DFT results

We ran r2SCAN+rVV10 on NaLiNbCl$_{6}$ (P-31c, trigonal) and found that its unit cell volume is 417.1 Å³, its number of formula units Z is 2 and its volume per atom is 23.17 Å³.

When CdPbSeTe (R3m) is calculated with r²SCAN, the unit cell volume (hexagonal axes) is 439.7 Å³ and the number of atoms in the cell is 12.

We ran PET-MAD-S 1.6 (machine-learned potential) on fcc copper and found that its unit cell volume (4 atoms) is 45.85 Å³ and its volume per atom is 11.46 Å³.

When Na$_{3}$AgTe$_{4}$O$_{14}$ (C2/m, monoclinic) is calculated with PBEsol, the unit cell volume is 558.6 Å³ and the number of formula units Z is 2.

When AgNiBr$_{6}$ (P-1, triclinic) is calculated with r2SCAN+U+rVV10, the unit cell volume (8 atoms) is 222.9 Å³.

When NbV$_{3}$O$_{10}$ (P1, triclinic) is calculated with HSE03, the unit cell volume is 265.3 Å³, the number of atoms in the cell is 14 and the volume per atom is 18.95 Å³.

We ran PBEsol on KAg$_{3}$ZrSe$_{4}$ (P-43m, cubic) and found that its unit cell volume is 260.4 Å³, its number of formula units Z is 1 and its volume per atom is 28.93 Å³.

We ran r2SCAN+U on Na$_{10}$Cu$_{5}$Ti$_{4}$GeO$_{20}$ (C2/m, monoclinic) and found that its unit cell volume is 844.0 Å³ and its number of formula units Z is 2.